Computed values

r2SCAN+rVV10 run on Cs5AsS4Cl2 [Amm2] finished: nearest neighbours (As–S) = 2.17 Å, nearest neighbours (Cs–S) = 3.38 Å, nearest neighbours (Cs–Cl) = 3.42 Å